| Crystal | Symmetry | Theory | Result |
|---|---|---|---|
| InCdCrBr6 | P312 | hybrid DFT (HSE06) | calculated band gap 1.52 eV |
| Pd4Pt2In | C2/m | DFT (r2SCAN) | elastic constant (C44) 75.3 GPa; elastic constant (C55) 45.5 GPa; elastic constant (C66) 91.9 GPa; elastic constant (C15) -24.2 GPa; elastic constant (C25) 7.9 GPa; elastic constant (C35) 19.3 GPa |